Computed values

formula & space group & case & theory & remark & result & measured \\
\hline
rhombohedral GaSi$_{2}$P & R3m, No. 160 & - & r2SCAN & - & ΔE$_{f}$ -0.23 eV per atom & - \\
trigonal TiSiC$_{2}$ & P3m1, No. 156 & uniaxial [0001] strain of +2%, laterally clamped & PBEsol & - & mean nearest-neighbour distance 1.925 Å; minimum distance from Ti to its nearest neighbors 1.974 Å; longest Ti–neighbour distance in the first coordination sphere 2.123 Å & - \\
cubic Sc$_{3}$CBi & Pm-3m, No. 221 & - & r2SCAN & - & calculated E$_{gap}$ 0.00 eV & - \\
hexagonal RuSi & P6$_{3}$/mmc, No. 194 & - & PBEsol & - & average DOS within approximately ±0.2 eV of the Fermi level 0.539 states/eV per atom; energy relative to the CsCl-type phase 288.9 meV per atom & - \\
rocksalt BaTe & Fm-3m, No. 225 & +2% biaxial (001) strain at constant perpendicular cell length & r2SCAN & doubtful & electron effective mass 0.40 mₑ & - \\
monoclinic RuPdNi$_{2}$Ge$_{4}$ & Pm, No. 6 & +2.25% biaxial (100) strain at constant perpendicular cell length & LDA & - & average DOS within approximately ±0.2 eV of the Fermi level 0.432 states/eV per atom & - \\
tetragonal Ga$_{2}$AlN$_{3}$ & I-4m2, No. 119 & - & PBE & - & atomic volume 11.7 Å3/atom & - \\
trigonal VNbCN & P3m1, No. 156 & - & PBEsol & - & bulk modulus B$_{0}$ 321 GPa & - \\
orthorhombic Y$_{2}$Ni$_{2}$Al & Immm, No. 71 & - & r2SCAN & - & atomic volume 18.7 Å3/atom & - \\
monoclinic SnS & P2$_{1}$/m, No. 11 & - & HSE06 & - & calculated smallest direct band-gap energy E$_{g}$,dir 1.16 eV & SnS (orthorhombic, Pnma): smallest direct gap 1.3 eV \\
KMg2In4 & P4/mmm & - & PBEsol & - & intrinsic resistivity at 300 K 12.9 μΩ cm & - \\
ScMnGe & P4/nmm & - & r2SCAN & - & D$_{calc}$ 5.47 g/cc; E$_{coh}$ 4.37 eV per atom; DOS at the Fermi level 0.738 per eV per atom & - \\
MgO & Fm-3m & +3.38% shear strain between [001] and [110] & HSE06@PBE & - & calculated E$_{gap}$ 6.33 eV & unstrained MgO (Fm-3m): band gap 7.8 eV (direct) \\
rhombohedral ScTa$_{4}$N$_{5}$ & R-3m, No. 166 & - & r2SCAN & - & D$_{calc}$ 13.02 g/cc; formation energy ΔE$_{cp}$ relative to the most competing phases 34 meV per atom; E$_{coh}$ 7.51 eV per atom; DOS at the Fermi level 0.04 per eV per atom & - \\
Mg2Cd & Fm-3m & - & LDA & - & atomic volume 23.6 Å3/atom & - \\
tetragonal TiAl & I4$_{1}$/amd, No. 141 & - & PET-OMAD-S (machine-learned potential) & - & arithmetic mean of the Voigt and Reuss shear moduli 42.73 GPa; modulus of elasticity (Hill average) 112.9 GPa; elastic stiffness constant C$_{11}$ 140.4 GPa; elastic stiffness constant C$_{12}$ 130.2 GPa; elastic stiffness constant C$_{13}$ 55.60 GPa; elastic stiffness constant C$_{33}$ 183.0 GPa & TiAl (P4/mmm): shear modulus 66 GPa; TiAl (γ, P4/mmm): Young's modulus 185 GPa (298 K) \\